PBE+U run on Ba3MnO4F (C2/c) (remark: another spin order may be lower) finished: total magnetic moment = 4.00 μB per formula unit